At the DFT-r2SCAN level, MoRu₃RhAl₃ intermetallic [#38] shows a density of states within about 0.2 eV of the Fermi level of 0.197 states/eV per atom. According to r²SCAN+SOC, free holes in barium calcium tantalum oxide BaCaTa₂O₇ [#71] has a Seebeck coefficient at 300 K (doping 1e+18 per cm³) of 658 μV/K, a Seebeck coefficient at 300 K (doping 1e+19 per cm³) of 460 μV/K, a Seebeck coefficient at 300 K (doping 1e+20 per cm³) of 260 μV/K and a Seebeck coefficient at 300 K (doping 1e+21 per cm³) of 51 μV/K. At the DFT-r2SCAN level, BaPt₄Ga₄ intermetallic [#137] shows an absorption of a small sphere in water (400 to 700 nm) of 22 μm²/μm³ and an absorption of a small sphere in water (700 to 1350 nm) of 4.3 μm²/μm³. According to DFT-r2SCAN, CaNi3Zn2 [Cmmm] has a shear modulus of 57 GPa and a Young's modulus of 146 GPa.